First-principles data

In2Nb3F9 (C2/m)
functional: r²SCAN
electron band mass: 22.00 m0

Cu2PdGeO5 (P2/m)
functional: r²SCAN
maximum local magnetic moment: 0.61 Bohr magnetons
lowest energy among non-FM spin configurations, referenced to FM: -34 meV per magnetic atom

Mg2ZnO3 (I4/mmm), at 16 GPa
functional: HSE
calculated smallest direct gap: 5.944 eV

InGaO3 (R-3), F replacing O (F_O), in the growth that favours it most
functional: r2SCAN with HSE06 band edges
formation energy at the VBM for charge state +1: -2.96 eV
formation energy at the VBM for charge state 0: 0.44 eV